Calculated properties

SCAN predicts that Ag2CuSiO4 (space group I-4) (remark: another spin order may be lower) has a net moment of 1.00 μB/formula unit. rSCAN predicts that BeCu₄O₆ (space group R3̄m) (remark: doubtful) has a magnetic moment per formula unit of 0.00 μB. r²SCAN+U predicts that Y16Mo15PoO48 (space group P-1) has a total spin moment per formula unit of 4.0 μB. DFT-r2SCAN gives Na₃VO₄ (space group P6₃mc) a total magnetic moment per formula unit of 0.00 μB. DFT-r2SCAN gives Zr5Ir3Au7 (space group Cm) a magnetic moment per formula unit of 0.00 μB. r²SCAN+rVV10 gives RhSCl (space group F4̄3m) a magnetic moment of 0.00 μB/formula unit. DFT-r2SCAN predicts that Y2IrO6 (space group P21/c) has a magnetic moment of 0.00 μB per formula unit. DFT-r2SCAN predicts that SrNiGa₃ (space group I4mm) has a total spin moment per formula unit of 0.00 μB. AM05 predicts that Co₃PtCu₂ (space group Amm2) (remark: another spin order may be lower) has a net magnetic moment of 5.42 μB per formula unit. DFT (LDA) gives BaIrF₆ (space group R3̄m) a magnetic moment per formula unit of 0.98 μB. DFT-r2SCAN gives In2Ge3N4 (space group C2/m) a total spin moment of 0.00 μB per formula unit. DFT-r2SCAN predicts that TiTaV₄ (space group F4̄3m) has a net magnetic moment of 1.47 μB/formula unit.